Hf8RhCu3 in No. 123 by DFT-r2SCAN -> cell volume (12 atoms) 223.1 Å³
CaRhP in No. 187 by DFT-r2SCAN -> cell volume 58.34 Å³, number of atoms in the cell 3
Rb(H2SeO3)(HSeO3) in No. 19 by PBE+D3 -> cell volume 670.1 Å³, number of atoms in the cell 48
Sr4MgAg in P4/mmm by AM05 -> cell volume (Z = 1) 233.5 Å³, volume per atom 38.92 Å³
Ti3CN2 in I4/mmm by DFT (LDA) -> cell volume 111.3 Å³, number of formula units Z 2
PbSnSTe in No. 11 by DFT-HSE06 -> cell volume (Z = 2) 238.7 Å³
In2AlN3 in No. 36 by DFT-PBE -> cell volume (24 atoms) 335.8 Å³, volume per atom 13.99 Å³
HfPdNiGa in No. 216 by DFT (LDA) -> cell volume (Z = 4) 230.7 Å³
YNiAl4Sn2 in No. 166 by r²SCAN+rVV10 -> cell volume (hexagonal axes, 24 atoms) 499.3 Å³
AlB2As2Sb in No. 156 by PET-OMat-S (machine-learned potential) -> cell volume 112.2 Å³, number of formula units Z 1
Cs2PbSnBr5Cl in Amm2 by PET-OMAD-S (machine-learned potential) -> cell volume (20 atoms) 771.0 Å³
Fe7Pd in I4/mmm by EAM (force field) -> cell volume 192.2 Å³, number of formula units Z 2